DFT results

Formula; Space group; Method; Result
C12H12Cu2N8; P21/c; HSE06; "calculated smallest direct band-gap energy Eg,dir 2.97 eV; calculated SOC-corrected band gap 2.93 eV"
orthorhombic Mn2Pd5As; Pbam; r2SCAN; ρλ product along the least favorable axis 27.3 ×10⁻¹⁶ Ω m²
P63/mmc Ru(0001) on Fm-3m LaTe(100); -; r²SCAN+rVV10; "separation work 2.32 J m-2; minimum distance across the interface d_min 2.68 Å; contact potential difference (CPD) 2.33 eV"
P21/c As2Se3(010) on R-3m BaTiF6(01-12); -; r²SCAN+rVV10 with HSE06 band edges; "hole barrier from As2Se3 into BaTiF6 4.60 eV; electron barrier from BaTiF6 into As2Se3 -0.0704 eV"